Calculated properties

[r²SCAN] orthorhombic TiFeSi (Amm2, orthorhombic): net magnetic moment = 0.00 μB/atom
[r2SCAN shifted to the HSE06 gap] α-Zn2P2O7: onset of direct absorption at 1 per μm = 6.92 eV, calculated onset above band gap = 0.98 eV, onset of direct absorption at 10 per μm = 8.02 eV, direct absorption at 589 nm = 0.00 per μm, efficiency of an ideal solar cell 0.5 μm thick by direct absorption = 0.0 %
[PET-OMat-S (machine-learned potential)] orthorhombic GeSi3 (Pmm2, orthorhombic), neutral Ge on the Si site (next to 1 Ge and 3 Si), Ge-rich limit, 32-atom supercell: formation energy = 0.04 eV
[r²SCAN] rhombohedral Sr6ScGa(BO3)6 (R-3, rhombohedral), T = 300 K: frequency below which heat is carried in 100 nm grains (50%) = 61 cm-1, frequency below which heat is carried in 100 nm grains (90%) = 196 cm-1
[AMSET without the carriers' screening of phonons (r2SCAN's bands fitted to HSE06's, without spin-orbit coupling)] cubic Mg3ZnTe4 (P-43m, cubic), temperature: 900, bands: hse06, carriers: holes, doping: 19: Seebeck coefficient with 10¹⁹ holes per cm³ at 900 K by AMSET = 561 μV/K, peak power factor with holes at 900 K by AMSET = 21.8 μW/(cm K²), peak power factor with holes at 900 K by AMSET along the best axis = 21.8 μW/(cm K²), ratio of the best axis's peak power factor with holes at 900 K by AMSET to the worst axis's at that doping = 1.0, peak figure of merit with holes at 900 K for an assumed lattice = 1.12
[r²SCAN] Sc6WO12 (R-3), W 4f core level, reference: tungsten, in space group 229: binding energy from the valence band top = 33.09 eV, binding energy shift = 1.69 eV, initial state part of the shift = 0.32 eV, screening part of the shift = 1.38 eV
[PBEsol] NbMoCN (R3m), at 5 GPa: lowest optical phonon at the zone centre (negative if imaginary) = 166.0 cm⁻¹
[r²SCAN] Li3NpV2Se6 (P-1): field gradient Vzz (V) = -4.24 ×10²¹ V/m², field gradient's asymmetry (V) = 0.70, quadrupole coupling size (V) = 5.33 MHz, highest NQR line (V) = 1.08 MHz
[r2SCAN+SOC] WC-type MoC, Au at the Mo position, sublattice concentration 1/18: density of states within about 0.4 eV of the Fermi level = 0.271 states/eV per atom
[r²SCAN] tetragonal VNi12Sn3 (P4/mmm, tetragonal): mean Bader basin volume (V) = 9.2 Å³, mean Bader basin volume (Ni) = 11.7 Å³, mean Bader basin volume (Sn) = 14.7 Å³
[r2SCAN+rVV10] tetragonal CsCaBi (P4/nmm, tetragonal): hole mass (in the ab plane) = 2.4 m_e, hole mass (along c) = 5.7 m_e
[r²SCAN] ZnBeSe2 (P3m1), at 600 K: frequency below which heat is carried in 100 nm grains (50%) = 80 cm-1, frequency below which heat is carried in 100 nm grains (90%) = 151 cm-1
[r2SCAN+U and HSE06] MgVP4O12 (C2/c): highest polar longitudinal frequency = 1379 cm-1
[r²SCAN] rhombohedral Ni4Zn3 (R-3, rhombohedral): permittivity at 633 nm (ε1) = -8.4, permittivity at 633 nm (ε2) = 17
[r2SCAN+rVV10] orthorhombic Sc2Te3 (011) surface (Immm, orthorhombic), Te termination above Sc, Te and Sc: outer atoms move out from slab middle (Te) = 0.03 Å
[r2SCAN+rVV10] triclinic Ag2NOF7 (P1, triclinic): density = 3.94 g/cm³, energy above competing phases = 20 meV/atom, cohesive energy = 2.83 eV/atom
[r²SCAN] Na6(SO4)2ClF (Fm-3m), at 300 K: median free path (heat carriers) = 5.6 nm, median speed (heat carriers) = 3.0 km/s
[r²SCAN] cubic Sc4IrGa12 (Im-3m, cubic): formation energy = -0.56 eV/atom
[r2SCAN+rVV10] P-3m1 MgCl2(0001)/I4/mmm K2HgO2(110): work of separation = 0.190 J/m², shortest distance across = 3.35 Å, interface dipole = -0.0627 eV
[r2SCAN+rVV10] Li(H2SO4)3(HSO4) (P1): energy above hull = 0.0 meV/atom, cohesive energy = 4.06 eV/atom, density = 2.36 g/cm³
[LAK] Cs3Rb3Bi2 (P3m1): density of states within about 0.2 eV of the Fermi level = 0.525 states/eV per atom
[r²SCAN] Ra2CdGe2O7 (P-421m): mean Bader charge (Ra) = 1.69 e, mean Bader charge (Cd) = 1.28 e, mean Bader charge (Ge) = 2.40 e, mean Bader charge (O) = -1.35 e
[r²SCAN] tetragonal La5YMg4 (P4/mmm, tetragonal): states at the Fermi level = 0.87 per eV per atom
[PBEsol] rhombohedral Au2Pb5 (R-3m, rhombohedral): density of states within about 0.2 eV of the Fermi level = 0.522 states/eV per atom
[r2SCAN+U] rhombohedral CrSnO2 (R-3m, rhombohedral): absorption of a small sphere in water (400 to 700 nm) = 41 μm²/μm³, absorption of a small sphere in water (700 to 1350 nm) = 0.66 μm²/μm³
[r2SCAN+rVV10] ThSe2Br2 (C2/m): bulk over shear modulus = 1.96, longitudinal sound speed = 2.33 km/s, transverse sound speed = 1.29 km/s, mean sound speed = 1.43 km/s, Debye temperature = 134 K, minimum lattice thermal conductivity = 0.27 W/(m K)
[RPBE] rhombohedral LaAlO3 (11-20) surface (R-3c, rhombohedral): adsorption energy of H by RPBE = 1.20 eV
[PBEsol] monoclinic Cs2CaCd2O4 (C2/m, monoclinic), As at the O position (6-fold site), sublattice concentration 1/12: substitution energy = 4.24 eV
[r2SCAN+rVV10] amorphous Hf53Zr34Ti13 oxide (remark: a learned potential made the glass): density = 7.390 g/cm³, Young's modulus = 131.755 GPa, mean coordination of the cations = 6.310, mean bond length = 2.095 Å, formation energy = -3.644 eV/atom
[SevenNet-0 (machine-learned potential)] Ru2CuAl4 (R-3m): elastic constant C44 = 35.93 GPa, Poisson's ratio (Hill average) = 0.375, longitudinal speed of sound in a polycrystal = 5.716 km/s, transverse speed of sound in a polycrystal = 2.556 km/s, elastic Debye temperature = 356.1 K
[r2SCAN+rVV10] orthorhombic TiVO4(NO3) (Imm2, orthorhombic): density = 2.85 g/cm³, energy above competing phases = 26 meV/atom, cohesive energy = 5.41 eV/atom
[PBEsol] rhombohedral CsLaTe2 (R3m, rhombohedral): lowest optical phonon at the zone centre (negative if imaginary) = 49.31 cm⁻¹